First-principles data

Calculations on ordered Rb0.25K0.75NbN2 in P-4 with HSE06 yield a calculated energy band gap of 3.09 eV.
Calculations on Ba3Al4Si in P63mc with r²SCAN yield a cell volume per atom of 28.1 Å³/atom.